DFT results

trigonal Ag₂ScAlO₄ (P3̄m1) / DFT-PBE / volume of the unit cell: 101.9 Å³ / number of formula units Z: 1
monoclinic Sc₃In₃Al₂N₈ (P2/m) / DFT (r2SCAN) / unit cell volume: 177.8 Å³ / number of formula units Z: 1